Calculated properties

## Ru3CuSc4 [Im-3m, No. 229]
DFT (PBEsol) results
average linear CTE at 300 K: 9.755 ppm/°C
Grüneisen parameter at 300 K: 1.697
heat capacity at 300 K under constant pressure: 192.72 J/(mol K)
entropy at 298.15 K: 253.68 J/(mol K)

## AlMnHf2 [P4/mmm, No. 123]
DFT (r2SCAN) results
E above hull: 90 meV/atom
cohesive energy of the solid: 5.13 eV per atom
total density of states (TDOS) at EF: 0.22 per eV per atom
bare Sommerfeld coefficient: 2.08 mJ/(mol K²)
ρ: 10.69 g/cc
energy of formation including the spin-orbit interaction: -0.248 eV per atom